Crystal & Symmetry & Functional & Remark & net magnetic moment μ [μB/atom] \\
\hline
WOsSi & F-43m & DFT (r2SCAN) & - & 0.00 \\
NdMg2Si2 & P4/mmm & DFT (r2SCAN) & 4f moments left out & 0.00 \\
La2RhIr3P4 & P-4m2 & DFT (r2SCAN) & - & 0.03 \\
W3O6(P2O7) & P21/m & r²SCAN+U & - & 0.05 \\
V5S8 & P-1 & DFT (r2SCAN) & - & 0.13 \\
CrSbS4 & C2/m & r²SCAN+rVV10 & - & 0.00 \\
Sc2AuN & Cmcm & DFT (r2SCAN) & - & 0.07 \\
TiCo2Ga5 & I4/mmm & DFT (r2SCAN) & - & 0.09 \\